First-principles data

With PBEsol+SOC, we obtain for MnCd2 (#123) (remark: not the ground state) a total magnetic moment per formula unit of 3.42 μB. With HSE06, we obtain for inverse trirutile Cr2WO6 (#136) a net magnetic moment of 0.00 μB per formula unit. With r2SCAN, we obtain for Ru3O4 (#14) a total spin moment of 0.00 μB per formula unit. Calculations on Nb2Co8NiGa (#156) with r2SCAN (remark: another spin order may be lower) yield a net magnetic moment of 11.39 μB/formula unit. With TASK, we obtain for CsRb2MnO4 (I-42m) (remark: other calculations of this phase find no net moment) a magnetic moment of 2.0 μB per formula unit. Calculations on V5Ga2C3 (#166) with r2SCAN yield a net magnetic moment of 0.00 μB/formula unit. With revPBE+D3, we obtain for Cu2O(SO4) (C2/m) (remark: in its own antiferromagnetic order) a total spin moment of 0.00 μB per formula unit. With r2SCAN+SOC, we obtain for CrN (P-62m) (remark: another spin order may be lower) a total magnetic moment per formula unit of 1.25 μB. Calculations on CuFePCl (#25) with PBE yield a total magnetic moment of 0.00 μB/formula unit. Calculations on CoNi3 (#166) with r2SCAN yield a magnetic moment of 4.01 μB per formula unit. Calculations on CsCrO3Cl (Pnma) with r2SCAN+rVV10 yield a total spin moment of 0.00 μB/formula unit. With MVS, we obtain for MgVF6 (#139) (remark: another spin order may be lower) a net moment per formula unit of 1.00 μB. Calculations on BaTaS3 (#194) with r2SCAN+rVV10 yield a total magnetization of 0.00 μB per formula unit. Calculations on ScNi3B (Pm-3m) with PBE yield a net moment per formula unit of 0.00 μB. Calculations on KTiCl3 (P63/mmc) with r2SCAN+rVV10 yield a total magnetic moment per formula unit of 0.00 μB. With revTPSS, we obtain for cubic SrRuO3 a net magnetic moment of 0.00 μB per formula unit. Calculations on ZnSn(BO3)2 (#148) with r2SCAN+rVV10 yield a magnetic moment of 0.00 μB/formula unit. Calculations on MoMnAs2 (#31) with r2SCAN yield a net moment of 3.06 μB/formula unit. Calculations on MoFe2ScN (P4/mmm) with r2SCAN yield a total magnetization per formula unit of 0.00 μ_B. With r2SCAN, we obtain for Cs2AuBi (#63) a total magnetization of 0.00 μB per formula unit. Calculations on Rb3CrF7 (#127) with PBE+U (remark: other calculations of this phase find no net moment) yield a magnetic moment of 2.00 μB/formula unit. Calculations on V(PO4)F (#15) with HSE06 yield a total magnetization of 1.00 μB per formula unit. Calculations on Fe5Te4 (#99) with r2SCAN yield a magnetic moment of 0.00 μB/formula unit. Calculations on TaNb12In3 (#47) with r2SCAN yield a magnetic moment of 0.00 μB per formula unit.